Computed values

[r²SCAN+rVV10] K3Sr3GaSb4 (No. 186): unit-cell volume (22 atoms) = 794.0 Å³, volume per atom = 36.09 Å³
[r²SCAN+rVV10] Ba2CaCl6 (No. 14): unit-cell volume (18 atoms) = 524.5 Å³
[PBEsol] Hf3TaC4 (Pm-3m): unit-cell volume = 94.67 Å³, number of formula units Z = 1
[HSE06] CsKCuBrCl6 (No. 119): unit-cell volume (20 atoms) = 627.9 Å³
[PBE+D3(BJ)] Al2SeS (P-6m2): unit-cell volume (8 atoms) = 183.2 Å³, volume per atom = 22.90 Å³
[PET-OMat-S (machine-learned potential)] Zn4S2SeTe (No. 156): unit-cell volume = 186.5 Å³, number of formula units Z = 1
[PBE] rubidium aluminate (No. 227): unit-cell volume = 536.5 Å³, number of atoms in the cell = 32
[PBEsol] CsRbSn2I6 (No. 123): unit-cell volume = 466.0 Å³, number of formula units Z = 1, volume per atom = 46.60 Å³
[r²SCAN] BaSrCa2Cu2N2 (Amm2): unit-cell volume = 359.5 Å³, number of formula units Z = 2, volume per atom = 22.47 Å³
[r²SCAN] Pd3Ni3Ag2AuSn6 (No. 146): unit-cell volume (hexagonal axes) = 813.7 Å³, number of atoms in the cell = 45
[PBEsol] cubic gallium arsenide: unit-cell volume = 184.2 Å³, number of atoms in the cell = 8, volume per atom = 23.03 Å³
[HSE06] NbGaSi (No. 43): unit-cell volume = 370.8 Å³, number of atoms in the cell = 24
[r²SCAN+SOC] YCuIn5 (P4/mmm): unit-cell volume = 161.8 Å³, number of formula units Z = 1
[PET-MAD-S 1.6 (machine-learned potential)] ordered In0.4Ga0.6Sb (No. 119): unit-cell volume (20 atoms) = 625.9 Å³
[r²SCAN+rVV10] BaAs2 (No. 7): unit-cell volume = 529.7 Å³, number of formula units Z = 6
[PET-OMat-S (machine-learned potential)] ordered MoSn0.5Si0.5 (No. 160): unit-cell volume (hexagonal axes, 12 atoms) = 203.0 Å³